HSE06 predicts that TiMo3C4 (space group Cmmm) has a cell volume of 160.4 Å³, a number of atoms in the cell of 16 and a volume per atom of 10.03 Å³. r²SCAN predicts that MgGeO3 (space group R3c) has a cell volume (hexagonal axes) of 283.5 Å³, a number of atoms in the cell of 30 and a volume per atom of 9.450 Å³. PBEsol predicts that Zr3PdSi3 (space group C2/m) has a cell volume of 474.3 Å³, a number of atoms in the cell of 28 and a volume per atom of 16.94 Å³. PBEsol+U gives Cd3Hg2S2Te3 (space group Imm2) a cell volume of 608.3 Å³ and a number of formula units Z of 2.